formula, symmetry, system, experimental value, functional, calculated band gap [eV]
KZn2PuCl8, R-3, -, -, HSE, 3.67
Sr4MgTi3O12, "Im-3m, #229", -, -, HSE, 0.00
HfTi2Ni3PdAs4, Pm, -, -, HSE, 0.00
ordered ScTe0.5S0.5, "R3m, #160", -, -, LDA, 0.00
Ga3AsSe3, "Cm, #8", -, "Ga2.25As0.75Se2.25 (alloy, sphalerite, F-43m): band gap 1.7 eV (conductivity and Hall vs temperature)", G0W0 with spin-orbit coupling, 1.62
TiGe2, Cmcm, -, "TiGe2 (Fddd): band gap 0 eV (metallic, no gap)", r²SCAN, 0.00
ScZr2In, "I4/mmm, #139", -, -, r²SCAN, 0.00
Ca2(Se2O5)(SeO3), "P-1, #2", -, -, GW (G₀W₀@r2SCAN), 6.15
MnIrCoAl, "F-43m, #216", "(110) face, t_film = 8.3 Å", -, PBEsol+DMFT, 0.00
TiWSn2, "P4/n, #85", -, -, r²SCAN, 0.00
Cs6GaSb3, "P2_1/m, #11", -, -, HSE, 1.21
MgAl28O42, "R3, #146", -, -, GW (G₀W₀@r2SCAN), 4.30
CaMn2NP, "Cmcm, #63", -, -, HSE, 0.00
YAgO2, "P6_3/mmc, #194", under an applied pressure of 16 GPa, -, HSE, 4.08
CuIn2, "P4/mmm, #123", -, -, BEEF-vdW, 0.00
VCoB, "P-62m, #189", -, -, r²SCAN, 0.00